First-principles data

Bi2GeS4 [R-3m]
functional: r²SCAN+rVV10
monolayer electron affinity: 5.11 eV
single-layer thickness (outermost atoms, center to center): 9.74 angstrom
relaxation strain of the exfoliated layer: -0.2 %
repeat distance per layer in the bulk: 12.52 angstrom
min. interlayer contact length: 3.61 angstrom